| Compound | Symmetry | Case | Theory | Remark | Result |
|---|---|---|---|---|---|
| VCrB4 | Pmmm | - | PBEsol+DMFT | - | coefficient of the T-linear term in the electronic heat capacity 17.568 mJ/(mol K²) |
| ClSV | C2/m | -2.4% uniaxial strain along [010], other dimensions held | PBEsol+DMFT | - | coefficient of the T-linear term in the electronic heat capacity 10.746 mJ/(mol K²) |
| YZr4O9 | P1 | - | DFT-r2SCAN | - | isochoric heat capacity CV at T = 50 K 31 J/(mol K); isochoric heat capacity CV at T = 100 K 101 J/(mol K); isochoric heat capacity CV at T = 200 K 214 J/(mol K); isochoric heat capacity CV at T = 298 K 272 J/(mol K); isochoric heat capacity CV at T = 600 K 326 J/(mol K); isochoric heat capacity CV at T = 1000 K 340 J/(mol K) |
| Ag₆Br₁₂Mn | R3̄ | - | r2SCAN+U+rVV10 | - | E_hull 46 meV/atom; density of states at the Fermi level 0.64 per eV per atom; bare Sommerfeld coefficient 28.7 mJ/(mol K²); mass density 5.44 g/cm3 |
| Ag₄Au₅Mn | P4/mmm | - | DFT-r2SCAN | - | E_hull 37 meV/atom; atomization energy per atom 3.29 eV per atom; density of states at the Fermi level 0.28 per eV per atom; bare Sommerfeld coefficient 6.6 mJ/(mol K²); mass density 14.07 g/cm3; formation energy with SOC -0.103 eV per atom |
| Na2ZnSiO4 | Pna21 | - | DFT-r2SCAN | - | vibrational entropy at 50 K 12.0 J/(mol K); vibrational entropy at 100 K 44.0 J/(mol K); vibrational entropy at 200 K 109.6 J/(mol K); vibrational entropy at 298 K 163.2 J/(mol K); vibrational entropy at 600 K 279.2 J/(mol K); vibrational entropy at 1000 K 375.2 J/(mol K) |
| B₄InP₄Sb | I4̄ | - | PET-OMAD-S (machine-learned potential) | - | lowest optical phonon frequency at Γ (imaginary shown as negative) 128.1 cm-1; mean coefficient of linear thermal expansion at T = 300 K 3.963 10⁻⁶/K; Grüneisen parameter at 300 K 0.749; Cp at 300 K 178.4 J/(mol K); entropy at 298.15 K 169.2 J/(mol K) |
| IrMg₆Pt₅ | P2/m | - | DFT-r2SCAN | - | E_hull 17 meV/atom; atomization energy per atom 4.63 eV per atom; density of states at the Fermi level 0.23 per eV per atom; bare Sommerfeld coefficient 6.6 mJ/(mol K²); mass density 11.9 g/cm3; formation energy with SOC -0.773 eV per atom |
| Ba2Mn2OSe2F2 | I4/mmm | - | DFT-r2SCAN | - | vibrational entropy at 50 K 36.0 J/(mol K); vibrational entropy at 100 K 111.6 J/(mol K); vibrational entropy at 200 K 230.4 J/(mol K); vibrational entropy at 298 K 312.3 J/(mol K); vibrational entropy at 600 K 463.5 J/(mol K); vibrational entropy at 1000 K 576.9 J/(mol K) |
| Pt3PdNi4 | Pmm2 | - | PBEsol+DMFT | - | coefficient of the T-linear term in the electronic heat capacity 77.256 mJ/(mol K²) |
| Bi₄Zr₅ | I4/m | - | r2SCAN+rVV10 | - | E_hull 89 meV/atom; atomization energy per atom 4.87 eV per atom; density of states at the Fermi level 0.77 per eV per atom; bare Sommerfeld coefficient 16.38 mJ/(mol K²); mass density 8.84 g/cm3; formation energy with SOC -0.389 eV per atom |
| HfO₄Pt | Imma | - | r2SCAN, quasi-harmonic to first order, at constant pressure, with the electrons' part, if any | - | CP (r²SCAN, T = 300 K) 110.4 J/(mol K) |
| NbSn | P2₁3 | - | DFT-r2SCAN | - | E_hull 57 meV/atom; atomization energy per atom 4.96 eV per atom; density of states at the Fermi level 0.41 per eV per atom; bare Sommerfeld coefficient 1.92 mJ/(mol K²); mass density 8.70 g/cm3; formation energy with SOC -0.113 eV per atom |
| BaCu2Bi2 | P4/nmm | - | r2SCAN+rVV10 | - | E_hull 92 meV/atom; atomization energy per atom 3.52 eV per atom; density of states at the Fermi level 0.31 per eV per atom; bare Sommerfeld coefficient 3.70 mJ/(mol K²); mass density 9.01 g/cm3; formation energy with SOC -0.377 eV per atom |
| BaCaNiZn | R3m | - | r2SCAN+rVV10 | - | E_hull 60 meV/atom; atomization energy per atom 2.87 eV per atom; density of states at the Fermi level 0.60 per eV per atom; bare Sommerfeld coefficient 5.64 mJ/(mol K²); mass density 4.15 g/cm3 |
| a-Ge–Si–Te–Se (46 at.% Ge, 17 at.% Si, 10 at.% Te and 27 at.% Se) | - | - | r2SCAN+rVV10 | a learned potential made the glass | vibrational entropy at 300 K 4.32 k_B per atom; E_ZPE 33.1 meV/atom |